Calculated properties

SrLaAg2 (space group #225) by r2SCAN -> modulus of rigidity 19.3 GPa, elastic modulus 50.6 GPa, Poisson ratio 0.31, ρ 6.50 g/cm3, K 44.7 GPa, A_U 0.10
Sr5Ga (space group P4/mmm) by r2SCAN -> electron-phonon resistivity at 300 K 36.6 μΩ cm
Sr2Rh (space group #225) by the RPA on a second structure type (on r2SCAN's orbitals) -> relative energy ΔE of the rutile-type structure (RPA) 9 meV per atom, abs(ΔE_RPA) relative to the rutile phase 9 meV per atom
WNbS2Se2 (space group #187) by BEEF-vdW -> DOS within ~0.2 eV of E_F 0.468 states/eV per atom
Ta2MoWC2 (space group #156) by HSE06 -> DOS within ~0.2 eV of E_F 0.329 states/eV per atom
ZnHfAs2 (space group #166) by SevenNet-l3i5 (machine-learned potential) -> formation energy -0.44 eV/atom
Ca3Ni6SiB2 (space group #166) by r2SCAN -> electric field gradient V_zz at Ni -1.57 ×10²¹ V/m², Ni quadrupolar asymmetry parameter η_Q 0.66, absolute value of eQV_zz/h at the nickel nucleus 6.14 MHz, Ni NQR frequency ν_NQR (highest line) 3.28 MHz, electric field gradient V_zz at Si 1.37 ×10²¹ V/m², Si quadrupolar asymmetry parameter η_Q 0.00
Ag2InGaTe4 (space group #82), substitutional vanadium impurity at the gallium site, under the most favorable growth conditions for the defect by r2SCAN+rVV10 with HSE06 band edges (remark: further charges may be stable) -> E_form at the VBM (q = +2) 1.29 eV, E_form at the VBM (q = +1) 0.80 eV, E_form at the VBM (q = 0) 0.78 eV, E_form at the VBM (q = -1) 1.88 eV, E_form at the VBM (q = -2) 3.93 eV
SmBiW2O9 (space group #62) by HSE06 (remark: 4f levels left out) -> calculated E_g 4.40 eV
LaPdAg2 (space group #160) by HSE06 -> minimum optical phonon frequency ω_min at the Γ point (imaginary modes negative) 51.45 cm⁻¹
CaGeF6 (space group #148) by r2SCAN -> electric field gradient V_zz at Ca -0.47 ×10²¹ V/m², Ca quadrupolar asymmetry parameter η_Q 0.00, absolute value of eQV_zz/h at the calcium nucleus 0.463 MHz, Ca NQR frequency ν_NQR (highest line) 0.099 MHz, electric field gradient V_zz at Ge -0.31 ×10²¹ V/m², Ge quadrupolar asymmetry parameter η_Q 0.00
junction between InxGa1−xP (x = 0.8125) and InP (substrate: AlAs0.5625Sb0.4375(001)) by HSE06 with spin–orbit coupling -> CBO (InP − In0.8125Ga0.1875P) -0.056 eV, VBO (In0.8125Ga0.1875P − InP) 0.070 eV, calculated bandgap of In0.8125Ga0.1875P 1.371 eV, calculated bandgap of InP 1.385 eV
Co5Te8 (space group #164) by r2SCAN, Reuss's bound at 300 K -> Reuss bulk modulus K_R at 300 K (r2SCAN) 53.9 GPa
Zr3TaRu4 (space group #166) by r2SCAN -> 450 nm reflectance 51 %, 550 nm reflectance 50 %, 633 nm reflectance 52 %, 650 nm reflectance 53 %
Pd5Ge2 (space group C2/c) by r2SCAN -> elastic constant C46 21.7 GPa
hexagonal La(0001)/tetragonal MnF2(100) interface by r2SCAN+rVV10 with HSE06 band edges (remark: this method failed a lab check: a barrier's change between two metals on one substrate) -> electron Schottky barrier 1.18 eV, hole Schottky barrier 3.63 eV